Computed values

- ordered AgGaSe$_{1.5}$S$_{0.5}$ (C2, No. 5): HSE06 calculated smallest valence-to-conduction band separation at the same k-point 1.65 eV, calculated band gap with SOC 1.62 eV
- CoZnGe (P4$_2$/mmc, No. 131): r2SCAN Co magnetic moment 0.18 μB
- SrCaF4 (R-3m), Y on Ca's site, in the growth that favours it most: r2SCAN with HSE06 band edges (remark: further charges may be stable) E$_{form}$ (E$_F$ at midgap) -2.81 eV
- BaAgCoF6 (P1): r2SCAN+U elastic constant C$_{44}$ 26.1 GPa, elastic constant C$_{55}$ 17.4 GPa, elastic constant C$_{66}$ 18.1 GPa, elastic constant C$_{14}$ 1.0 GPa, elastic constant C$_{15}$ -0.2 GPa, elastic constant C$_{16}$ -2.1 GPa
- OsTlCl6 (R-3m): r2SCAN maximum local spin moment 1.839 μB
- diamond cubic Si (Fd$\bar{3}$m, No. 227), at 600 K: r2SCAN frequency below which phonons contribute 50% of κ$_L$ 107 cm⁻¹, frequency below which phonons contribute 90% of κ$_L$ 246 cm⁻¹
- FeGe3 (P-1): r2SCAN largest local spin moment inside an integration sphere 1.19 μB
- Cu3MnGa2Se6 (Fdd2): r2SCAN Cu 3d PDOS at E$_F$ (states/eV/Cu atom) 0.36, Mn 3d PDOS at E$_F$ (states/eV/Mn atom) 0.18, Ga 4s PDOS at E$_F$ (states/eV/Ga atom) 0.006, Ga 4p PDOS at E$_F$ (states/eV/Ga atom) 0.023, Se 4p PDOS at E$_F$ (states/eV/Se atom) 0.26
- Sc$_6$Rh$_5$Pd (Immm, No. 71): r2SCAN DOS at the Fermi level 0.48 per eV per atom
- Zr$_5$Rh$_4$Cu (P4/mmm, No. 123): r2SCAN plasma frequency 5.02 eV, Fermi-surface rms average of v$_F$ 4.33 ×10⁵ m/s, bulk resistivity × electron mean free path 9.22 ×10⁻¹⁶ Ω m², minimum unscreened plasma frequency 3.33 eV, max. plasma freq. 5.68 eV, product of resistivity and electron mean free path along the most favourable axis 7.18 ×10⁻¹⁶ Ω m²
- Nb$_2$Pt, (101) surface slab, about 12 Å thick, with V for the outermost Nb: HSE06 magnetic moment 0.20 μB/atom
- In2PaBr6 (P21/c): r2SCAN+rVV10 phonon free energy at 50 K 12 meV per atom, phonon free energy at 100 K 0.0 meV per atom, phonon free energy at 200 K -39 meV per atom, phonon free energy at 298 K -89 meV per atom, phonon free energy at 600 K -289 meV per atom, phonon free energy at 1000 K -615 meV per atom
- Sc2Co3Ga (P63/mmc): rev-vdW-DF2 density of states within about 0.4 eV of the Fermi energy 1.228 states/eV per atom
- LiScSTe (P3m1, No. 156): MACE-MPA-0 (machine-learned potential) wavenumber of the lowest-lying optical phonon at the Brillouin zone centre (negative if imaginary) 97.77 cm⁻¹
- AgPu(PO$_4$)$_2$ (P$\bar{1}$, No. 2): r2SCAN E_above_hull 45 meV per atom, cohesive energy per atom 5.27 eV per atom, ρ 5.10 g/cc
- Nb$_3$Fe$_{10}$Ga$_7$ (Immm, No. 71), double counting: fixed, bands: r2scan, kelvin: 600: r2SCAN+DMFT at 600 K with a fixed double counting, paramagnetic DMFT gap in the paramagnetic phase 0.0 eV, maximum persistent local moment μ$_{loc}$ (one Cartesian component, paramagnetic DMFT) 0.61 μB, largest instantaneous local magnetic moment along one axis from DMFT 1.85 μB
- C$_2$N$_2$Te$_3$ (Pnma, No. 62), +3.6% biaxial strain in the (100) plane: r2SCAN+rVV10 calculated smallest direct gap 1.760 eV
- PaAu$_2$Sn(111) (Fm$\bar{3}$m, No. 225): PBEsol γ$_{surf}$ 1.11 J m⁻²
- Fe$_3$Co$_2$Ni$_3$ (Immm, No. 71): r2SCAN ε″ (interband, 3 eV) 16, ε″ (interband, 5 eV) 5.1
- YPTe (Pnma, No. 62): HSE06 calculated E$_g$ 0.46 eV
- C49 TiSi2 (Cmcm), (101) surface: r2SCAN γ$_{surf}$ 1.72 J m⁻²
- Rb$_2$CdSnTe$_4$ (I$\bar{4}$2m, No. 121): PBEsol wavenumber of the lowest-lying optical phonon at the Brillouin zone centre (negative if imaginary) 35.23 cm⁻¹
- cubic RbBr(100)/cubic Si(100) interface: r2SCAN+rVV10 with HSE06 band edges ΔE$_v$ (RbBr relative to Si) -2.40 eV, ΔE$_c$ (RbBr relative to Si) 1.84 eV
- Pt$_2$AgCu$_5$ (P4/mmm, No. 123): EAM (force field) volume per atom 12.8 A^3/atom